First-principles data

orthorhombic indium gallium nitride InGa3N4 in Amm2, #38 / PET-OMat-S (machine-learned potential) / unit cell volume: 205.1 Å³ / number of formula units Z: 2
cubic actinium indium nitride Ac3InN in Pm-3m, #221 / DFT (r2SCAN) / volume of the unit cell: 153.8 Å³ / number of formula units Z: 1
orthorhombic CoAl3 intermetallic in Cmcm, #63 / EAM (force field) / cell volume V: 242.9 Å³ / number of atoms in the cell: 16 / volume per atom: 15.18 Å³
tetragonal GeTe2 in I-42d, #122 / r²SCAN+rVV10 / unit cell volume: 406.3 Å³ / number of atoms in the cell: 12 / volume per atom: 33.86 Å³
rhombohedral ordered Cd0.2Hg0.4Zn0.4Se in R3m, #160 / DFT (PBEsol) / volume of the conventional unit cell (hexagonal axes): 780.7 Å³ / number of atoms in the cell: 30 / volume per atom: 26.02 Å³
monoclinic HgNa2SSe3Sn in Cm, #8 / DFT (r2SCAN) / unit cell volume (16 atoms): 438.1 Å³ / volume per atom: 27.38 Å³
orthorhombic YAuAl2 intermetallic in Cmcm, #63 / DFT (r2SCAN) / cell volume V: 309.0 Å³ / number of atoms in the cell: 16
CaSn3 in Pm-3m / DFT (r2SCAN) / conventional cell volume: 106.4 Å³ / number of atoms in the cell: 4